With DFT-r2SCAN, we obtain for AlTi3O [Cmcm] a states at the Fermi level of 0.57 per eV per atom. With DFT-r2SCAN, we obtain for AlCrIr2 [I4/mmm] a states at the Fermi level of 0.40 per eV per atom. With DFT-r2SCAN, we obtain for NbRh5Si [P4/mmm] a states at the Fermi level of 0.57 per eV per atom. With DFT-r2SCAN, we obtain for Au2Y7Se2 [Imm2] a states at the Fermi level of 0.56 per eV per atom. With DFT-r2SCAN, we obtain for Co6Fe [C2/m] a states at the Fermi level of 0.86 per eV per atom. With DFT-r2SCAN, we obtain for RhWTaTi [P4mm] a states at the Fermi level of 0.57 per eV per atom. With r2SCAN+rVV10, we obtain for TlBa3I2 [Immm] a states at the Fermi level of 0.55 per eV per atom. Calculations on TaTe2 (tantalum(IV) telluride) [Fmm2] with r2SCAN+rVV10 yield a states at the Fermi level of 0.12 per eV per atom.